compound  symmetry  experiment  functional  result
BaPtPuS₃  Cmcm, no. 63  -  r2SCAN meta-GGA  effective hole mass parallel to a 1.1 m_e; m*h,b 3.2 m_e; hole effective mass along the c axis 5.3 m_e
Tl3Sm2DyS6  C2/m  -  r2SCAN+rVV10  hole effective mass mh* normal to the (001) plane 0.21 m_e; effective hole mass parallel to a 0.55 m_e; m*h,b 0.55 m_e
BaPdCl₄  Pbcn, no. 60  -  r2SCAN+rVV10  hole effective mass along the c axis 1.2 m_e; m*h,b 23 m_e; effective hole mass parallel to a 24 m_e
K₂ZrGe₂O₇  C2/c, no. 15  -  r2SCAN meta-GGA  mh* (2° from a) 2.8 m_e; m*h,b 6.0 m_e; hole eff. mass (2° from ab-plane normal) 13 m_e
K₃UPu₂S₆  C2/m, no. 12  -  r2SCAN+rVV10  m*h,b 2.5 m_e; effective hole mass parallel to a 2.6 m_e
AgCuIn₂Te₄  I-4, no. 82  -  r2SCAN+rVV10  m* of holes parallel to the (001) plane 0.53 m_e; hole effective mass along the c axis 0.54 m_e
Rb₃VTeSe₃  R3m, no. 160  -  r2SCAN+rVV10  m* of holes parallel to the (001) plane 2.1 m_e; hole effective mass along the c axis 2.2 m_e
MgSeO₄  I-4, no. 82  -  r2SCAN meta-GGA  m* of holes parallel to the (001) plane 50 m_e
Gd4TiO4Se4  C2/m  -  r2SCAN meta-GGA  m*h,b 0.77 m_e; effective hole mass along a direction tilted 5° from the normal to the b–c plane 0.86 m_e; valence-band hole effective mass at an angle of 5° to c 4.6 m_e
KTlS₃  Cmc2₁, no. 36  -  r2SCAN+rVV10  m*h,b 0.64 m_e; effective hole mass parallel to a 1.1 m_e; hole effective mass along the c axis 2.4 m_e
MgNb2Rh3Bi3  Cc  -  r2SCAN meta-GGA  valence-band hole effective mass at an angle of 7° to c 1.1 m_e; m*h,b 5.7 m_e; effective hole mass along a direction tilted 7° from the normal to the b–c plane 7.7 m_e
TlMgTeI  P3m1, no. 156  -  r2SCAN+rVV10  m* of holes parallel to the (001) plane 1.2 m_e; hole effective mass along the c axis 0.29 m_e
C₈H₉NO₅S  P-1, no. 2  -  r2SCAN+rVV10  hole effective mass mh* at 14° from the b* axis 1.9 m_e; mh* (27° from a) 9.1 m_e; valence-band hole effective mass at an angle of 15° to c 13 m_e
Sr3Mn2ZrO9  P-3m1  -  r2SCAN+U  m* of holes parallel to the (001) plane 2.1 m_e; hole effective mass along the c axis 2.2 m_e
Ba₂GaTiSe₅  Cmc2₁, no. 36  -  r2SCAN+rVV10  effective hole mass parallel to a 1.8 m_e
Li₇(NH)₃(NH₂)  Pna2₁, no. 33  -  r2SCAN meta-GGA  effective hole mass parallel to a 1.5 m_e; m*h,b 5.3 m_e; hole effective mass along the c axis 8.6 m_e
Li₃Nd₂HoS₆  C2/m, no. 12  -  r2SCAN meta-GGA  hole effective mass mh* normal to the (001) plane 0.45 m_e; m*h,b 2.3 m_e; effective hole mass parallel to a 2.4 m_e
Rb₂SbCl₃F₂  P-1, no. 2  -  r2SCAN+rVV10  mh* (6° from b) 2.7 m_e; effective hole mass along a direction tilted 6° from the normal to the b–c plane 4.0 m_e
Fe2WO6  Pbcn  -  r2SCAN+U  effective hole mass parallel to a 1.4 m_e; hole effective mass along the c axis 4.6 m_e; m*h,b 14 m_e
C₂₀H₂₂CuO₄  P-1, no. 2  -  r2SCAN+rVV10  effective hole mass parallel to a 0.97 m_e
K₂Tl₂SnCl₆  C2/m, no. 12  -  r2SCAN+rVV10  mh* along [101] 0.74 m_e; m*h,b 4.8 m_e; mh* at 2° from [10−1] 26 m_e
La₂MnSnSe₅  Cmc2₁, no. 36  -  r2SCAN+rVV10  effective hole mass parallel to a 0.51 m_e; hole effective mass along the c axis 1.0 m_e; m*h,b 2.7 m_e
beta-CuI  P-3m1, no. 164  CuI (F-43m): hole mass 1.4 m_e (from emission band temperature shift, exciton-electron collision emission); CuI (γ, F-43m): hole mass 1.4 m_e  r2SCAN+rVV10  m* of holes parallel to the (001) plane 2.0 m_e; hole effective mass along the c axis 3.0 m_e
SeS₂  P1, no. 1  -  r2SCAN+rVV10  valence-band hole effective mass at an angle of 13° to c 0.94 m_e; effective hole mass along a direction tilted 14° from the normal to the b–c plane 1.6 m_e; hole effective mass mh* at 20° from the b* axis 4.9 m_e